Cd2Hg4S3Se3 [Cm] | Stillinger-Weber (force field) (remark: without LO-TO splitting) | highest Γ-point phonon frequency: 354 cm-1
Ba$_4$ZrO$_6$ [R$\bar{3}$c], at 300 K | DFT (r2SCAN) | lattice thermal conductivity (κ$_l$) along [100]: 1.8 W m⁻¹ K⁻¹ | lattice contribution to the b-axis thermal conductivity: 1.8 W m⁻¹ K⁻¹ | c-axis phonon thermal conductivity k$_{ph}$: 2.7 W m⁻¹ K⁻¹
apatite-type barium bromophosphate, at 300 K | DFT (r2SCAN) | lattice thermal conductivity (κ$_l$) along [100]: 0.99 W m⁻¹ K⁻¹ | lattice contribution to the b-axis thermal conductivity: 0.99 W m⁻¹ K⁻¹ | c-axis phonon thermal conductivity k$_{ph}$: 1.2 W m⁻¹ K⁻¹
TiVZn$_6$ [P$\bar{6}$m2] | DFT (r2SCAN) | absolute value of the nuclear quadrupole coupling constant of vanadium: 0.600 MHz | highest NQR transition frequency for V: 0.129 MHz